formula	symmetry	theory	⟨ε2^inter⟩ (λ = 800–2500 nm)	mean absorption cross section per unit volume of a small sphere in water at wavelengths from 700 to 1350 nm [μm² per μm³]	mean absorption cross section per unit volume of a small sphere in water at wavelengths from 400 to 700 nm [μm² per μm³]
Al2FeMn	Pmmm	DFT-r2SCAN	27.9	5.8	12.4
Ti5O2	C2/c	r2SCAN+rVV10	35.5	4.7	12.5